- Al2HfSi in Cmcm, no. 63: hybrid DFT (HSE06) computed VBM–CBM gap 0.00 eV
- AgAs2Pd8 in C2/m, no. 12: DFT (r2SCAN) bare Drude plasma energy 3.97 eV, smallest principal value of unscreened ħω_p 3.80 eV, plasmonic figure of merit −ε′/ε″ at 633 nm 0.23, solar-weighted absorptance of an optically thick sample 39 %, visible light transmittance of a 10 nm film 26 %, hyperbolic bandwidth 0.00 eV
- Ag2BaF6Pd in C2/m, no. 12: DFT (r2SCAN) bulk-to-shear modulus ratio 3.68, longitudinal speed of sound 3.70 km s⁻¹, transverse wave speed cT 1.65 km s⁻¹, Debye sound velocity vD 1.86 km s⁻¹, θD 220 K, glass limit of κ_lat 0.61 W/(m·K)
- Cu7Ni3 (010) surface in C2/m, no. 12, 3.5 Å film: hybrid DFT (HSE06) workfunction 4.64 eV
- ZrW2 in Fd-3m: DFT (r2SCAN) N(EF) including spin-orbit coupling 0.42 per eV per atom, SOC-corrected cohesive energy 7.05 eV atom⁻¹
- Ni2In-type Cu2In: DFT (r2SCAN) atomic volume 14.9 A^3/atom
- (NH4)2Si(NH3)S3·2NH3 in P-1, no. 2: r²SCAN with spin–orbit coupling valence-band spin splitting 0.00 meV, α (VB spin splitting) 0.00 eV Å, spin-orbit-induced spin splitting in the conduction band 0.00 meV, spin-splitting strength α in the conduction band 0.00 eV Å
- AgLiO2 (111) surface in P21/c, no. 14: DFT (r2SCAN) surface formation energy 1.00 J m-2